Simulation summary

tetragonal TlS [I4/mcm] by r2SCAN -> density 7.343 g/cm³, average distance from each atom to its closest neighbor 2.778 Å, cell length a 7.874 Å, length of lattice vector c 6.898 Å, average distance from the S site to its 2 nearest neighbors 2.574 Å [experiment: density = 7.61 g/cm³ (tetragonal), a = 7.77, c = 6.79 Å (TlSe type, normal conditions)]
LiPd4Cd8 [I4/mmm] by r2SCAN -> density 8.66 g/cm³, energy above the convex hull of competing phases 27 meV atom⁻¹, cohesion energy 2.38 eV per atom, total density of states (TDOS) at EF 0.36 per eV per atom
Li5Cd4Al2VS12 [P2, No. 3] by r2SCAN -> density 3.08 g/cm³, energy above the convex hull of competing phases 34 meV atom⁻¹, cohesion energy 3.62 eV per atom
Ca3Ni2 [C2/m] by r2SCAN -> density 3.19 g/cm³, cohesion energy 3.16 eV per atom, total density of states (TDOS) at EF 0.448 per eV per atom
NbMoAs2 [P21/m] by r2SCAN -> density 8.19 g/cm³, energy above the convex hull of competing phases 64 meV atom⁻¹, cohesion energy 4.94 eV per atom, total density of states (TDOS) at EF 0.52 per eV per atom
Sc8Te [I4/mmm, No. 139] by r2SCAN -> density 3.74 g/cm³
MoCu3RuNi3 [Aem2, No. 39] by r2SCAN -> density 9.770 g/cm³, average distance from each atom to its closest neighbor 2.494 Å, cell length a 8.230 Å, b 5.108 Å, length of lattice vector c 9.116 Å
Sc3Zr2In3 [Immm, No. 71] by r2SCAN -> density 6.09 g/cm³, energy above the convex hull of competing phases 21 meV atom⁻¹, cohesion energy 4.26 eV per atom, total density of states (TDOS) at EF 0.65 per eV per atom
La2ZnNiO6 [R-3] by r2SCAN+U -> density 7.19 g/cm³, energy above the convex hull of competing phases 2 meV atom⁻¹
Zr3CrAl2C2 [P3m1, No. 156] by PBEsol -> density 5.423 g/cm³, average distance from each atom to its closest neighbor 2.357 Å, cell length a 3.199 Å, length of lattice vector c 13.94 Å, average distance from the Zr site to its 3 nearest neighbors 2.257 Å
SrAg2F8 [I422, No. 97] by r2SCAN -> density 4.31 g/cm³, energy above the convex hull of competing phases -46 meV atom⁻¹, cohesion energy 3.37 eV per atom
InGa2AlSbAs3 [Amm2] by r2SCAN -> density 5.063 g/cm³, average distance from each atom to its closest neighbor 2.529 Å, cell length a 4.160 Å, b 8.366 Å, length of lattice vector c 11.83 Å, Sb–neighbour distance averaged over the 4 closest atoms 2.647 Å
a-SnO2-Al2O3-In2O3 (molar ratio 62.1:19.3:18.6) by r2SCAN+rVV10 (remark: a learned potential made the glass) -> density 5.904 g/cm³, modulus of elasticity in tension 129.533 GPa, cation coordination number (mean) 5.514, average bond distance 2.031 Å, formation energy -2.126 eV per atom
SrRh2Ge4 [P21/c, No. 14] by r2SCAN -> density 7.42 g/cm³, energy above the convex hull of competing phases 48 meV atom⁻¹, cohesion energy 4.59 eV per atom, total density of states (TDOS) at EF 0.28 per eV per atom
CaCo2AlSi2 [Pmm2] by r2SCAN -> density 4.42 g/cm³, energy above the convex hull of competing phases 102 meV atom⁻¹, cohesion energy 4.52 eV per atom, total density of states (TDOS) at EF 0.43 per eV per atom
Ti2ZnN [Cmcm, No. 63] by r2SCAN -> density 5.77 g/cm³, energy above the convex hull of competing phases -8 meV atom⁻¹, cohesion energy 5.08 eV per atom, total density of states (TDOS) at EF 0.52 per eV per atom